Calculated properties

When tetragonal Cu3Pd2O5 [P4_2/m, no. 84] is calculated with r²SCAN, the unit-cell volume (Z = 2) is 228.0 Å³.

We ran r²SCAN on orthorhombic AuPt [Pmmn, no. 59] and found that its unit-cell volume (Z = 2) is 65.67 Å³ and its volume per atom is 16.42 Å³.

We ran r²SCAN on orthorhombic LiGeN [Pnma, no. 62] and found that its unit-cell volume is 303.5 Å³ and its number of formula units Z is 4.

We ran vdW-DF3-opt2 on tetragonal LaCuAuGa2 [I-4m2, no. 119] and found that its unit-cell volume (10 atoms) is 195.5 Å³ and its volume per atom is 19.55 Å³.

When wurtzite CdS [P6_3mc, no. 186] is calculated with AM05, the unit-cell volume (Z = 2) is 100.2 Å³ and the volume per atom is 25.06 Å³.

When trigonal Co2PdPtNi2 [P3m1, no. 156] is calculated with PBEsol, the unit-cell volume (6 atoms) is 73.07 Å³.

When rhombohedral AlB4As5 [R3m, no. 160] is calculated with PBEsol, the unit-cell volume (hexagonal axes, Z = 3) is 457.2 Å³.

We ran r²SCAN on BaAl2C2 [I4/mcm] and found that its unit-cell volume is 385.2 Å³ and its number of formula units Z is 4.

We ran r²SCAN on orthorhombic Zr4TaWTc4C5 [Pmmn, no. 59] and found that its unit-cell volume is 400.2 Å³, its number of atoms in the cell is 30 and its volume per atom is 13.34 Å³.

When tetragonal MgSn3N4 [I4/mmm, no. 139] is calculated with MACE-MPA-0 (machine-learned potential), the unit-cell volume is 212.0 Å³ and the number of atoms in the cell is 16.

When orthorhombic Ti6MoCu [Pmmm, no. 47] is calculated with r²SCAN, the unit-cell volume (Z = 1) is 128.7 Å³ and the volume per atom is 16.09 Å³.

When trigonal Hf2TiCN2 [P-3m1, no. 164] is calculated with PET-OMat-S (machine-learned potential), the unit-cell volume (6 atoms) is 67.90 Å³.

We ran r2SCAN+rVV10 on rhombohedral Rb2NaTlCl4 [R-3m, no. 166] and found that its unit-cell volume (hexagonal axes) is 648.2 Å³ and its number of formula units Z is 3.

We ran PBEsol on β-Zr [Im-3m] and found that its unit-cell volume is 43.59 Å³ and its number of atoms in the cell is 2.

When orthorhombic Zn2Hg2S3Se [Pmm2, no. 25] is calculated with PET-MAD-S 1.6 (machine-learned potential), the unit-cell volume is 187.4 Å³, the number of formula units Z is 1 and the volume per atom is 23.43 Å³.

When HfZr2GeO8 [Cmmm] is calculated with PBEsol, the unit-cell volume is 283.4 Å³ and the number of formula units Z is 2.

We ran LDA on chalcopyrite CuInTe2 and found that its unit-cell volume (Z = 4) is 458.3 Å³.

When tetragonal V4MoIr5 [P4/mmm, no. 123] is calculated with MACE-MPA-0 (machine-learned potential), the unit-cell volume is 140.4 Å³ and the number of formula units Z is 1.

We ran r²SCAN on tetragonal Au2Ga [I4/mmm, no. 139] and found that its unit-cell volume is 102.5 Å³ and its number of atoms in the cell is 6.

When monoclinic Sc3InGa2N6 [C2, no. 5] is calculated with PBE, the unit-cell volume is 270.6 Å³, the number of atoms in the cell is 24 and the volume per atom is 11.28 Å³.

When rhombohedral LiBaCa3B3N6 [R-3m, no. 166] is calculated with PBEsol, the unit-cell volume (hexagonal axes, Z = 3) is 555.7 Å³.

We ran PBE on orthorhombic CO2 [C222_1, no. 20] and found that its unit-cell volume (24 atoms) is 194.6 Å³.

When Ca2SnO4 [I4/mmm] is calculated with PBEsol, the unit-cell volume (Z = 2) is 191.4 Å³ and the volume per atom is 13.67 Å³.

We ran r2SCAN+rVV10 on monoclinic TlCuO [C2/m, no. 12] and found that its unit-cell volume is 234.0 Å³, its number of formula units Z is 4 and its volume per atom is 19.50 Å³.

When Ca5Se4I2 [P-3m1] is calculated with r2SCAN+rVV10, the unit-cell volume is 322.4 Å³ and the number of formula units Z is 1.

When trigonal Y2H2ClI3 [P3m1, no. 156] is calculated with PET-OMat-S+D3(BJ) (machine-learned potential), the unit-cell volume (8 atoms) is 192.4 Å³.

When tetragonal NaBF4 [I4_1/a, no. 88] is calculated with r²SCAN, the unit-cell volume (Z = 4) is 256.1 Å³.

When orthorhombic C2H6S2 [P2_12_12_1, no. 19] is calculated with HSE06+D3(BJ), the unit-cell volume is 451.9 Å³, the number of formula units Z is 4 and the volume per atom is 11.30 Å³.

We ran r²SCAN on Sn3CdTe4 [Cmmm] and found that its unit-cell volume is 499.4 Å³ and its number of atoms in the cell is 16.

When ScHfN2 [P63/mmc] is calculated with r²SCAN, the unit-cell volume is 91.60 Å³ and the number of atoms in the cell is 8.

We ran r²SCAN on monoclinic NiCu4Ge [P2_1/m, no. 11] and found that its unit-cell volume is 140.4 Å³ and its number of formula units Z is 2.

When PdGa2Cl6 [Fm-3m] is calculated with r2SCAN+rVV10, the unit-cell volume is 851.4 Å³ and the number of formula units Z is 4.